Simulation summary

r²SCAN + SOC predicts that triclinic CuPd₃O₆ (P1, triclinic) has a spin magnetisation of 0.10 T.

r²SCAN + SOC gives Hf4Mn3Cu (Pmmm) a spin magnetisation of 0.50 T.

r²SCAN + SOC predicts that orthorhombic LaZrNi₁₀ (Pmmm, orthorhombic) has a spin magnetisation of 0.24 T.

r²SCAN + SOC gives tetragonal V₅Mn₄Co (P4/mmm, tetragonal) a spin magnetisation of 0.10 T.

r²SCAN + SOC predicts that orthorhombic MnNi₂ (Pnma, orthorhombic) has a spin magnetisation of 1.70 T.

r²SCAN + SOC predicts that orthorhombic Sr₃Y₂BiCu₃FeO₁₂ (Amm2, orthorhombic) has a spin magnetisation of 0.16 T.

r²SCAN + SOC predicts that tetragonal Zr₂MnRh (P4/mmm, tetragonal) has a spin magnetisation of 0.33 T.

r²SCAN + SOC predicts that tetragonal MnRh₅Ga₄ (P4/mmm, tetragonal) has a spin magnetisation of 0.40 T.

r²SCAN + SOC gives triclinic Fe₄Ni₇Zn (P1̄, triclinic) a spin magnetisation of 1.39 T.

r²SCAN + SOC predicts that TaFeRu2 (Fm-3m) has a spin magnetisation of 0.95 T.

r²SCAN + SOC gives ζ-FeZn₁₃ a spin magnetisation of 0.08 T.

r²SCAN + SOC predicts that TiNi14Sb (P4/mmm) has a spin magnetisation of 0.43 T.

r²SCAN + SOC predicts that monoclinic Pb₂MnV₂O₈(OH) (P2₁/m, monoclinic) has a spin magnetisation of 0.24 T.

r²SCAN + SOC gives hexagonal FeNi₃ (P6̄m2, hexagonal) a spin magnetisation of 1.28 T. In experiments on FeNi3 (Cu3Au type, Pm-3m), the saturation magnetisation is 1.257 T (ordered, approximate).

r²SCAN + SOC predicts that ZrCo5B2 (Immm) has a spin magnetisation of 0.83 T.

r²SCAN + SOC predicts that monoclinic NaV₄O₈ (Cm, monoclinic) has a spin magnetisation of 0.40 T.

r²SCAN + SOC predicts that tetragonal Nb₂Mn₅AlB₂ (P4/mbm, tetragonal) has a spin magnetisation of 0.74 T.